DFT results

| crystal | symmetry | theory | result |
|---|---|---|---|
| CdK4As2 | #166 | r²SCAN and r²SCAN+rVV10 | electronic permittivity 4.74; ionic permittivity 2.99; refractive index 2.18; birefringence 0.413; reflectance below the gap 0.137; electronic polarisability 34.8 Å³ per formula unit |
| ZnNiSi2O6 | C2/c | HSE06 | electronic permittivity 3.04; refractive index 1.74; birefringence 0.043; reflectance below the gap 0.074; electronic polarisability 10.4 Å³ per formula unit |
| SrGeO3 | #19 | HSE06 | electronic permittivity 2.93; refractive index 1.71; birefringence 0.012; reflectance below the gap 0.069; electronic polarisability 7.01 Å³ per formula unit |
| La2GeI2 | R-3m | r²SCAN and r²SCAN+rVV10 | electronic permittivity 10.6; ionic permittivity 15.1; refractive index 3.25; birefringence 1.300; reflectance below the gap 0.281; electronic polarisability 34.1 Å³ per formula unit |
| corundum-type Nb2Mg4O9 | - | revPBE+D3 | electronic permittivity 4.03 |
| cotunnite-type EuCl2 | - | HSE06 | electronic permittivity 3.44; refractive index 1.85; birefringence 0.010; reflectance below the gap 0.090; electronic polarisability 7.87 Å³ per formula unit |
| CeKF4 | #62 | HSE06 | electronic permittivity 2.30; refractive index 1.52; birefringence 0.044; reflectance below the gap 0.042; electronic polarisability 6.72 Å³ per formula unit |
| RhIn7GeO8 | #216 | HSE06 | electronic permittivity 6.14; refractive index 2.48; birefringence 0.000; reflectance below the gap 0.180; electronic polarisability 39.3 Å³ per formula unit |
| Bi2CaO6 | #162 | r2SCAN | electronic permittivity 4.28; ionic permittivity 6.94; refractive index 2.07; birefringence 0.312; reflectance below the gap 0.121; electronic polarisability 16.5 Å³ per formula unit |
| SrAg2V4O12 | P4/nbm | HSE06 | electronic permittivity 3.97; refractive index 1.99; birefringence 0.029; reflectance below the gap 0.110; electronic polarisability 32.8 Å³ per formula unit |
| CaAs2F12 | #122 | r2SCAN | electronic permittivity 1.82; ionic permittivity 1.95; refractive index 1.35; birefringence 0.019; reflectance below the gap 0.022; electronic polarisability 12.1 Å³ per formula unit |
| Pb2BaBrF5 | #129 | r2SCAN | electronic permittivity 3.53; ionic permittivity 18.6; refractive index 1.88; birefringence 0.086; reflectance below the gap 0.093; electronic polarisability 18.8 Å³ per formula unit |
| L21 AlNbFe2 | - | HSE06 | electronic permittivity 22.1; refractive index 4.70; birefringence 0.000; reflectance below the gap 0.421; electronic polarisability 10.6 Å³ per formula unit |
| C8H6CdClN3O3S | #4 | r²SCAN and r²SCAN+rVV10 | electronic permittivity 2.94; ionic permittivity 1.55; refractive index 1.71; birefringence 0.210; reflectance below the gap 0.069; electronic polarisability 24.3 Å³ per formula unit |
| Co3Ag2F8 | #12 | r²SCAN+U and HSE06 | electronic permittivity 2.47; ionic permittivity 4.19; refractive index 1.57; birefringence 0.034; reflectance below the gap 0.049; electronic polarisability 14.3 Å³ per formula unit |
| HgMg3Se4 | #31 | HSE06 | electronic permittivity 5.05; refractive index 2.25; birefringence 0.030; reflectance below the gap 0.148; electronic polarisability 29.4 Å³ per formula unit |